Calculated properties

formula  space group  case  theory  result
tetragonal Cu2HgZn2Si2Te8  No. 81  temperature: 600, bands: hse06, carriers: holes, doping: 19  AMSET without the carriers' screening of phonons (r2SCAN's bands fitted to HSE06's, with spin-orbit coupling)  p-type carrier mobility at 600 K computed with AMSET 35 cm²/(V s); second-best-axis μ_p at 600 K computed with AMSET 37 cm²/(V s); polar optical phonon (POP) fraction of intrinsic hole scattering at 600 K 95 %; 1/τ_POP (holes, pure crystal, 600 K) 79.9 per ps; hole drift mobility μ computed using AMSET at a carrier density of 10¹⁹ cm⁻³ and 600 K 29 cm²/(V s); σ (p = 10¹⁹ cm⁻³, 600 K, AMSET) 46 S/cm
rh-diindium trioxide  -  -  AMSET without the carriers' screening of phonons (r2SCAN's bands fitted to HSE06's, with spin-orbit coupling)  p-type carrier mobility at 600 K computed with AMSET 1 cm²/(V s); peak thermoelectric power factor (PF) for holes calculated with AMSET at 600 K 8.1 μW/(cm K²); Seebeck coefficient calculated with AMSET at 600 K and a hole concentration of 10¹⁹ cm⁻³ 656 μV K⁻¹; maximum p-type thermoelectric figure of merit at 600 K (assumed κ_L) 0.45; second-best-axis μ_p at 600 K computed with AMSET 1 cm²/(V s); 1/τ_POP (holes, pure crystal, 600 K) 305.2 per ps
monoclinic NaSb  No. 14  -  AMSET without the carriers' screening of phonons (r2SCAN's bands fitted to HSE06's, with spin-orbit coupling)  p-type carrier mobility at 600 K computed with AMSET 9 cm²/(V s); peak thermoelectric power factor (PF) for holes calculated with AMSET at 600 K 9.7 μW/(cm K²); Seebeck coefficient calculated with AMSET at 600 K and a hole concentration of 10¹⁹ cm⁻³ 457 μV K⁻¹; maximum p-type thermoelectric figure of merit at 600 K (assumed κ_L) 0.48; second-best-axis μ_p at 600 K computed with AMSET 10 cm²/(V s); 1/τ_POP (holes, pure crystal, 600 K) 156.5 per ps
orthorhombic ordered ZnSb0.5As0.5  No. 29  temperature: 600, bands: hse06, carriers: holes, doping: 19  AMSET without the carriers' screening of phonons (r2SCAN's bands fitted to HSE06's, with spin-orbit coupling)  p-type carrier mobility at 600 K computed with AMSET 197 cm²/(V s); second-best-axis μ_p at 600 K computed with AMSET 125 cm²/(V s); polar optical phonon (POP) fraction of intrinsic hole scattering at 600 K 97 %; 1/τ_POP (holes, pure crystal, 600 K) 31.0 per ps; hole drift mobility μ computed using AMSET at a carrier density of 10¹⁹ cm⁻³ and 600 K 161 cm²/(V s); σ (p = 10¹⁹ cm⁻³, 600 K, AMSET) 258 S/cm